K3PaPu2S6 (C2/m) | r2SCAN+rVV10 | Pa magnetic moment: 1.02 μ_B | Pu magnetic moment: 4.98 μ_B
orthorhombic GdTiO3 | r2SCAN+U | Gd magnetic moment: 6.83 μ_B | Ti magnetic moment: -0.67 μ_B
K3EuP2S8 (P2_1) | r2SCAN+rVV10 | Eu magnetic moment: 6.43 μ_B
Fe3CuN (Pm-3m) | r2SCAN meta-GGA | Fe magnetic moment: 2.51 μ_B | Cu magnetic moment: 0.07 μ_B | N magnetic moment: 0.04 μ_B
Cs2Ac2PuO6 (C2/m) | r2SCAN meta-GGA | Pu magnetic moment: 3.56 μ_B
Ni5Rh2Pt2 (C2/m) | r2SCAN meta-GGA | Rh magnetic moment: 0.91 μ_B | Pt magnetic moment: 0.40 μ_B
CuZrTiS4 (Imma) | r2SCAN meta-GGA | Zr magnetic moment: 0.06 μ_B | Ti magnetic moment: 0.48 μ_B
Ti2MnCo9 (R3m) | r2SCAN meta-GGA | Mn magnetic moment: 3.34 μ_B
CePu2O4 (Fd-3m) | r2SCAN+U | Ce magnetic moment: 1.09 μ_B | O magnetic moment: -0.05 μ_B
CuMnTe2 (P-4m2) | r2SCAN+rVV10 | Cu magnetic moment: -0.15 μ_B | Mn magnetic moment: 4.16 μ_B | Te magnetic moment: -0.10 μ_B
Ba2CuCl6 (P2_1/c) | r2SCAN+U+rVV10 | Cu magnetic moment: 0.60 μ_B
LaAg2TeO6 (P2_1/c) | r2SCAN meta-GGA | Ag magnetic moment: 0.22 μ_B
FeCo2Ga4 (I4/mmm) | r2SCAN meta-GGA | Fe magnetic moment: -1.96 μ_B | Co magnetic moment: 1.09 μ_B
Ca2CoIr3 (R-3m) | r2SCAN meta-GGA | Ca magnetic moment: -0.04 μ_B | Co magnetic moment: 1.59 μ_B | Ir magnetic moment: 0.14 μ_B
CrSeI (Cmcm) | r2SCAN+rVV10 | Cr magnetic moment: 2.93 μ_B | Se magnetic moment: -0.15 μ_B | I magnetic moment: -0.03 μ_B